Boltzmann equation in r²SCAN+U, with K's mass set to 85.5 run on KAlV3O8 (space group Cm), temperature: 300, mass of: K, mass: 85.5 finished: mean width of the phonons, as a share of their frequency, at 300 K by the Boltzmann equation in r2SCAN+U, with one element's mass changed = 3.12 %, share of the lattice thermal conductivity that is tunnelling between modes at 300 K by the Boltzmann equation in r2SCAN+U, with one element's mass changed = 10.55 %, share of the heat-carrying phonons' scattering that is by four-phonon collisions at 300 K by the Boltzmann equation in r2SCAN+U, with one element's mass changed = 8.6 %, free path beyond which half of the heat is carried at 300 K by the Boltzmann equation in r2SCAN+U, with one element's mass changed = 12.3 nm